First-principles data

DFT-PBEsol predicts that ordered Hg₀.₂Zn₀.₈S₀.₆Se₀.₄ (space group Imm2) (+1.2% biaxial strain in the (100) plane) has a strain energy E_s of 2.174 meV per atom and an average in-plane normal stress (+ tensile, − compressive) of 1.448 GPa.
r2SCAN+rVV10 with HSE06 band edges predicts that an As self-interstitial (Asᵢ) in Ca₃AsCl₃ (space group Pm-3m) has a zero-phonon line (ZPL) for hole capture at q = -2 of 1.88 eV and a Franck–Condon shift for hole capture at charge -2 of 1.54 eV.
r2SCAN+U gives MnTaMoO₆ (manganese tantalum molybdenum oxide) (space group P4₂nm) a vib. free energy (50 K) of 66 meV per atom, a vib. free energy (100 K) of 65 meV per atom, a vib. free energy (200 K) of 56 meV per atom, a vib. free energy (298 K) of 40 meV per atom, a vib. free energy (600 K) of -46 meV per atom and a vib. free energy (1000 K) of -216 meV per atom.
DFT (r2SCAN) gives Pt₅Al₆ intermetallic (space group Immm) a volume per atom of 15.1 A^3/atom.
DFT (r2SCAN) predicts that SrAgZn₂ intermetallic (space group Pmn2₁) (remark: metallic, and in good metals electrons carry most of the heat) has a ratio of bulk to shear moduli (K/G) of 2.27, a longitudinal sound velocity of 3.47 km s⁻¹, a shear-wave speed c_s of 1.83 km s⁻¹, an average speed of sound of 2.04 km s⁻¹, a θ_D of 214 K and a minimum lattice thermal conductivity κ_min of 0.49 W/mK.
HISS predicts that PtPdIn intermetallic (space group C2/m) has a volume per atom of 16.4 A^3/atom.
DFT (r2SCAN) predicts that a neutral vacancy on the In sublattice (VIn) (site 1 of 7) in In₇P₂As₄Sb (space group R3m) (42-atom cell) (remark: doubtful: the moment doesn't fit the electron count, so bands are partly filled on this k-mesh) has a total spin magnetic moment of the cell of 1.817 Bohr magnetons and a highest spin magnetic moment among all atomic sites of 0.376 Bohr magnetons.
r2SCAN+rVV10 with HSE06 band edges predicts that Y(0001)/YF₃(010) has an E_c − E_F at the interface of 2.62 eV.
DFT (r2SCAN) predicts that Ge(110) with a Sc₅Sn₃ overlayer has an interface energy E_int of -0.83 J/m².
DFT (r2SCAN) gives Rb2AgYF6 (space group P21/c) a V_zz(Y) of 0.64 ×10²¹ V/m² and a (V_xx − V_yy)/V_zz at the Y site of 0.34.
DFT (r2SCAN) gives the (100) surface of Zn2TiON2 (space group Cmc21) an E_vac − E_VBM of 5.71 eV.
DFT (r2SCAN) gives CrNiRh₆ intermetallic (space group P4/mmm) a relative change in magnetic moment per unit volumetric strain, (dM/M)/(dV/V) of 2.23 and a modulus of hydrostatic compression of 241 GPa.
DFT (r2SCAN) gives Bi₂Na₃SbS₆ (space group C2/m) a Sb quadrupolar coupling constant C_Q (absolute value) of 19.6 MHz and a highest Sb NQR frequency of 5.64 MHz.
DFT (r2SCAN) gives BiTlP₂S₆ (space group P2₁) a stiffness coefficient c46 of 1.5 GPa.
DFT (r2SCAN) predicts that NaAgZr2F11 (space group P-1) (remark: without LO-TO splitting) has an ω_max(Γ) of 616 1/cm.
hybrid DFT (HSE06) predicts that a vacancy–O defect pair (VMo–OS) in 2H-MoS₂ (space group P6₃/mmc) has a total spin moment for q = -1 of 1 Bohr magnetons and a total spin moment for q = -2 of 0 Bohr magnetons.
vdW-DF3-opt2 predicts that L12 Rh₃Nb has an elastic tensor component C33 of 424 GPa, an elastic tensor component C44 of 191 GPa and an elastic tensor component C66 of 191 GPa.
PET-OMat-S (machine-learned potential) gives LaInSe₂ (lanthanum indium selenide) (space group R3m) a lowest optical-branch frequency at the BZ center (negative for an imaginary mode) of 39.67 1/cm.
r2SCAN+rVV10 predicts that Sr₂CdI₆ (strontium cadmium iodide) (space group P-31m) has an E above hull of 31 meV per atom, a cohesive energy of 3.05 eV atom⁻¹, a density ρ of 4.56 g/cc and a formation enthalpy with spin-orbit coupling of -1.485 eV atom⁻¹.
DFT (r2SCAN) gives CoHf₂N₂ (cobalt hafnium nitride) (space group I4/mmm) an intermediate-to-maximum principal plasma frequency ratio of 1, a solar absorptivity of a planar surface of 59 %, a visible light transmission (VLT) at 10 nm film thickness of 37 %, a negative of the ratio of the real to the imaginary part of the permittivity at 633 nm of 0.00, a reflectance at 633 nm of 37 % and a polarization contrast in reflectance at 633 nm of 0 points.
DFT (r2SCAN) predicts that Ni₉Al₆Si₁₀ (nickel aluminum silicide) (space group R3m) has a magnetic moment per atom of 0.00 μB/atom.
r2SCAN shifted to the HSE06 gap predicts that Nd4Si3S12 (space group R3c) has a n_∞ of 2.47, a clamped-ion dielectric permittivity ε(∞) of 6.10, an optical constant n at 589 nm of 2.60, a birefringence Δn at long wavelengths of 0.010, a birefringence value (Δn) at λ = 589 nm of 0.009 and a V_d of 15.
r2SCAN+rVV10 with HSE06 band edges gives the orthorhombic GeS(001)/HfO₂(100) [Pca2₁] heterojunction a ΔE_v (GeS relative to HfO₂) of 2.90 eV and a ΔE_c (GeS relative to HfO₂) of -1.45 eV.
DFT (r2SCAN) gives D022 VAl3 (space group I4/mmm) a lowest optical-branch frequency at the BZ center (negative for an imaginary mode) of 228.8 1/cm.